DFT (r2SCAN) gives Cu4ScS4 (space group I-42m) an ωp of 2.24 eV, a root mean square (RMS) electron velocity on the Fermi surface of 2.33 ×10⁵ m/s, a ρλ of 23.9 ×10⁻¹⁶ Ω m², an ωp,min of 2.23 eV, a maximum plasma frequency of 2.25 eV and a ρλ product along the best axis of 23.4 ×10⁻¹⁶ Ω m².